Computed values

MgBe₂N₂ (#164) by GGA-PBEsol → cell volume V 37.91 Å³, number of formula units Z 1